r²SCAN with spin–orbit coupling run on Cu3AsSe2S2 in Fmm2 (remark: The undoped crystal's own electrons and holes change the coefficient by 10 μV/K or more up to 10²¹ per cm³ at 300 K, up to 10²¹ at 600 K and up to 10²¹ at 900 K, and the second set's often at heavier doping and lower temperature too. Those values hang on the overlap, and on giving electrons and holes the same relaxation time. r2SCAN can close a real gap) finished: a-axis Seebeck coefficient αa (undoped, T = 300 K) = 32 uV/K, a-axis Seebeck coefficient αa (undoped, T = 600 K) = 46 uV/K, a-axis Seebeck coefficient αa (undoped, T = 900 K) = 49 uV/K, intrinsic b-axis thermopower at 300 K = 9 uV/K, intrinsic b-axis thermopower at 600 K = 10 uV/K, intrinsic b-axis thermopower at 900 K = 11 uV/K
r²SCAN with spin–orbit coupling run on IrBi2 in P21/c (remark: The undoped crystal's own electrons and holes change the coefficient by 10 μV/K or more up to 10²⁰ per cm³ at 300 K, up to 10²⁰ at 600 K and up to 10²¹ at 900 K, and the second set's often at heavier doping and lower temperature too. Those values, of which some even have their sign reversed, hang on the overlap, and on giving electrons and holes the same relaxation time. HSE06 gives these bands a gap of 0.07 eV) finished: intrinsic Seebeck coefficient along the direction of highest electrical conductivity at 300 K = 68 uV/K, intrinsic Seebeck coefficient along the direction of highest electrical conductivity at 600 K = -33 uV/K, intrinsic Seebeck coefficient along the direction of highest electrical conductivity at 900 K = -47 uV/K, intrinsic Seebeck coefficient along the second most conductive axis at 300 K = -16 uV/K, intrinsic Seebeck coefficient along the second most conductive axis at 600 K = 53 uV/K, intrinsic Seebeck coefficient along the second most conductive axis at 900 K = 17 uV/K
HSE06 with spin–orbit coupling run on RbAu3Se2 in P-3m1 finished: a-axis Seebeck coefficient αa (undoped, T = 900 K) = -66 uV/K, intrinsic c-axis thermopower at 900 K = -202 uV/K
r²SCAN with spin–orbit coupling run on ZrSe3 in P21/m (remark: The undoped crystal's own electrons and holes change the coefficient by 10 μV/K or more up to 10¹⁸ per cm³ at 600 K and up to 10¹⁹ at 900 K, and the second set's often at heavier doping and lower temperature too. Those values, of which some even have their sign reversed, hang on the gap, and on giving electrons and holes the same relaxation time. r2SCAN usually makes a gap too narrow. HSE06 gives these bands a gap of 0.93 eV) finished: intrinsic Seebeck coefficient along the direction of highest electrical conductivity at 300 K = -1058 uV/K, intrinsic Seebeck coefficient along the direction of highest electrical conductivity at 600 K = -633 uV/K, intrinsic Seebeck coefficient along the direction of highest electrical conductivity at 900 K = -487 uV/K, intrinsic Seebeck coefficient along the second most conductive axis at 300 K = 1056 uV/K, intrinsic Seebeck coefficient along the second most conductive axis at 600 K = 598 uV/K, intrinsic Seebeck coefficient along the second most conductive axis at 900 K = 442 uV/K
r²SCAN with spin–orbit coupling run on CaMgSn in Pnma (remark: The undoped crystal's own electrons and holes change the coefficient by 10 μV/K or more up to 10²⁰ per cm³ at 300 K, up to 10²⁰ at 600 K and up to 10²⁰ at 900 K, and the second set's often at heavier doping and lower temperature too. Those values, of which some even have their sign reversed, hang on the overlap, and on giving electrons and holes the same relaxation time. r2SCAN can close a real gap. HSE06 gives these bands no gap) finished: intrinsic c-axis thermopower at 300 K = -72 uV/K, intrinsic c-axis thermopower at 600 K = -66 uV/K, intrinsic c-axis thermopower at 900 K = -53 uV/K
r²SCAN with spin–orbit coupling run on antimony triselenide in C2/m (remark: The undoped crystal's own electrons and holes change the coefficient by 10 μV/K or more up to 10¹⁸ per cm³ at 600 K and up to 10¹⁹ at 900 K, and the second set's often at heavier doping and lower temperature too. Those values, of which some even have their sign reversed, hang on the gap, and on giving electrons and holes the same relaxation time. r2SCAN usually makes a gap too narrow. HSE06 gives these bands a gap of 0.75 eV) finished: thermoelectric power of the undoped crystal along its least conducting principal axis at 300 K = 36 uV/K, thermoelectric power of the undoped crystal along its least conducting principal axis at 600 K = 69 uV/K, thermoelectric power of the undoped crystal along its least conducting principal axis at 900 K = 77 uV/K
r²SCAN with spin–orbit coupling run on BaCaMgTe3 in Cmcm finished: intrinsic thermopower at 900 K = -360 uV/K
HSE06 with spin–orbit coupling run on Bi2OSe2 in P4/nmm finished: a-axis Seebeck coefficient αa (undoped, T = 300 K) = -253 uV/K, a-axis Seebeck coefficient αa (undoped, T = 600 K) = -141 uV/K, a-axis Seebeck coefficient αa (undoped, T = 900 K) = -93 uV/K
r²SCAN with spin–orbit coupling run on SrMg2Bi2 in P-3m1 (remark: The undoped crystal's own electrons and holes change the coefficient by 10 μV/K or more up to 10¹⁸ per cm³ at 600 K and up to 10¹⁹ at 900 K, and the second set's often at heavier doping and lower temperature too. Those values hang on the gap, and on giving electrons and holes the same relaxation time. r2SCAN usually makes a gap too narrow. HSE06 gives these bands a gap of 0.50 eV) finished: intrinsic thermopower at 600 K = -92 uV/K, intrinsic thermopower at 900 K = -86 uV/K
r²SCAN with spin–orbit coupling run on Sc3AsTe3 in P21/m (remark: The undoped crystal's own electrons and holes change the coefficient by 10 μV/K or more up to 10²⁰ per cm³ at 300 K, up to 10²¹ at 600 K and up to 10²¹ at 900 K, and the second set's often at heavier doping and lower temperature too. Those values, of which some even have their sign reversed, hang on the overlap, and on giving electrons and holes the same relaxation time. r2SCAN can close a real gap) finished: thermoelectric power of the undoped crystal along its least conducting principal axis at 300 K = -8 uV/K, thermoelectric power of the undoped crystal along its least conducting principal axis at 600 K = -22 uV/K, thermoelectric power of the undoped crystal along its least conducting principal axis at 900 K = -40 uV/K
r²SCAN with spin–orbit coupling run on AuSiP in R3m (remark: The undoped crystal's own electrons and holes change the coefficient by 10 μV/K or more up to 10¹⁹ per cm³ at 900 K, and the second set's often at heavier doping and lower temperature too. Those values hang on the gap, and on giving electrons and holes the same relaxation time. r2SCAN usually makes a gap too narrow. HSE06 gives these bands a gap of 1.34 eV) finished: a-axis Seebeck coefficient αa (undoped, T = 600 K) = -490 uV/K, a-axis Seebeck coefficient αa (undoped, T = 900 K) = -336 uV/K, intrinsic c-axis thermopower at 600 K = -418 uV/K, intrinsic c-axis thermopower at 900 K = -244 uV/K
r²SCAN with spin–orbit coupling run on lead diselenide in I4/mcm (remark: The undoped crystal's own electrons and holes change the coefficient by 10 μV/K or more up to 10²⁰ per cm³ at 300 K, up to 10²⁰ at 600 K and up to 10²⁰ at 900 K, and the second set's often at heavier doping and lower temperature too. Those values, of which some even have their sign reversed, hang on the overlap, and on giving electrons and holes the same relaxation time. r2SCAN can close a real gap. HSE06 gives these bands no gap) finished: intrinsic thermopower at 300 K = -27 uV/K, intrinsic thermopower at 600 K = -24 uV/K, intrinsic thermopower at 900 K = -22 uV/K
HSE06 with spin–orbit coupling run on indium monosulfide in R-3m finished: intrinsic thermopower at 900 K = -384 uV/K
HSE06 with spin–orbit coupling run on Sr3Ca3As4P2 in P-62m finished: a-axis Seebeck coefficient αa (undoped, T = 300 K) = 518 uV/K, a-axis Seebeck coefficient αa (undoped, T = 600 K) = 358 uV/K, a-axis Seebeck coefficient αa (undoped, T = 900 K) = 321 uV/K, intrinsic c-axis thermopower at 300 K = -813 uV/K, intrinsic c-axis thermopower at 600 K = -503 uV/K, intrinsic c-axis thermopower at 900 K = -396 uV/K
r²SCAN with spin–orbit coupling run on tungsten digermanide in I4/mmm (remark: The undoped crystal's own electrons and holes change the coefficient by 10 μV/K or more up to 10²¹ per cm³ at 300 K, up to 10²¹ at 600 K and up to 10²¹ at 900 K, and the second set's often at heavier doping and lower temperature too. Those values, of which some even have their sign reversed, hang on the overlap, and on giving electrons and holes the same relaxation time. HSE06 gives these bands no gap) finished: intrinsic thermopower at 300 K = -6 uV/K, intrinsic thermopower at 600 K = -13 uV/K, intrinsic thermopower at 900 K = -18 uV/K
r²SCAN with spin–orbit coupling run on ScPSe4 in P-1 (remark: The undoped crystal's own electrons and holes change the coefficient by 10 μV/K or more up to 10¹⁸ per cm³ at 900 K, and the second set's often at heavier doping and lower temperature too. Those values hang on the gap, and on giving electrons and holes the same relaxation time. r2SCAN usually makes a gap too narrow. HSE06 gives these bands a gap of 1.72 eV) finished: intrinsic Seebeck coefficient along the direction of highest electrical conductivity at 600 K = 1 uV/K, intrinsic Seebeck coefficient along the direction of highest electrical conductivity at 900 K = -60 uV/K, intrinsic Seebeck coefficient along the second most conductive axis at 600 K = -897 uV/K, intrinsic Seebeck coefficient along the second most conductive axis at 900 K = -608 uV/K, thermoelectric power of the undoped crystal along its least conducting principal axis at 600 K = 338 uV/K, thermoelectric power of the undoped crystal along its least conducting principal axis at 900 K = 281 uV/K
r²SCAN with spin–orbit coupling run on Ba5Sn3 in I4/mcm (remark: The undoped crystal's own electrons and holes change the coefficient by 10 μV/K or more up to 10²⁰ per cm³ at 300 K, up to 10²⁰ at 600 K and up to 10²¹ at 900 K, and the second set's often at heavier doping and lower temperature too. Those values hang on the overlap, and on giving electrons and holes the same relaxation time. r2SCAN can close a real gap. HSE06 gives these bands no gap) finished: a-axis Seebeck coefficient αa (undoped, T = 300 K) = 51 uV/K, a-axis Seebeck coefficient αa (undoped, T = 600 K) = 58 uV/K, a-axis Seebeck coefficient αa (undoped, T = 900 K) = 52 uV/K, intrinsic c-axis thermopower at 300 K = -68 uV/K, intrinsic c-axis thermopower at 600 K = -126 uV/K, intrinsic c-axis thermopower at 900 K = -145 uV/K
HSE06 with spin–orbit coupling run on magnesium boron nitride in P4/mmm finished: a-axis Seebeck coefficient αa (undoped, T = 900 K) = -168 uV/K, intrinsic c-axis thermopower at 900 K = -715 uV/K
r²SCAN with spin–orbit coupling run on Ag2CdSiTe2Se2 in Fmm2 (remark: The undoped crystal's own electrons and holes change the coefficient by 10 μV/K or more up to 10¹⁸ per cm³ at 600 K and up to 10¹⁹ at 900 K, and the second set's often at heavier doping and lower temperature too. Those values, of which some even have their sign reversed, hang on the gap, and on giving electrons and holes the same relaxation time. r2SCAN usually makes a gap too narrow. HSE06 gives these bands a gap of 0.91 eV) finished: intrinsic c-axis thermopower at 300 K = -736 uV/K, intrinsic c-axis thermopower at 600 K = -391 uV/K, intrinsic c-axis thermopower at 900 K = -284 uV/K
HSE06 with spin–orbit coupling run on BaSi7P10 in P1 finished: intrinsic Seebeck coefficient along the direction of highest electrical conductivity at 900 K = -567 uV/K, intrinsic Seebeck coefficient along the second most conductive axis at 900 K = -613 uV/K, thermoelectric power of the undoped crystal along its least conducting principal axis at 900 K = -609 uV/K
HSE06 with spin–orbit coupling run on AgCuHgGeS4 in I-4 finished: a-axis Seebeck coefficient αa (undoped, T = 600 K) = -610 uV/K, a-axis Seebeck coefficient αa (undoped, T = 900 K) = -391 uV/K, intrinsic c-axis thermopower at 600 K = -528 uV/K, intrinsic c-axis thermopower at 900 K = -340 uV/K
r²SCAN with spin–orbit coupling run on Ag2As3 in C2/m (remark: The undoped crystal's own electrons and holes change the coefficient by 10 μV/K or more up to 10¹⁹ per cm³ at 600 K and up to 10²⁰ at 900 K, and the second set's often at heavier doping and lower temperature too. Those values, of which some even have their sign reversed, hang on the gap, and on giving electrons and holes the same relaxation time. r2SCAN usually makes a gap too narrow. HSE06 gives these bands a gap of 0.75 eV) finished: thermoelectric power of the undoped crystal along its least conducting principal axis at 300 K = 146 uV/K, thermoelectric power of the undoped crystal along its least conducting principal axis at 600 K = 46 uV/K, thermoelectric power of the undoped crystal along its least conducting principal axis at 900 K = -17 uV/K
r²SCAN with spin–orbit coupling run on Hf2RuPdSb2 in I-42d (remark: The undoped crystal's own electrons and holes change the coefficient by 10 μV/K or more up to 10¹⁸ per cm³ at 900 K, and the second set's often at heavier doping and lower temperature too. Those values hang on the gap, and on giving electrons and holes the same relaxation time. HSE06 gives these bands a gap of 1.12 eV) finished: intrinsic thermopower at 600 K = 156 uV/K, intrinsic thermopower at 900 K = 93 uV/K
HSE06 with spin–orbit coupling run on YNbPd2Sn2 in Pmn21 finished: intrinsic thermopower at 300 K = -162 uV/K, intrinsic thermopower at 600 K = -151 uV/K, intrinsic thermopower at 900 K = -124 uV/K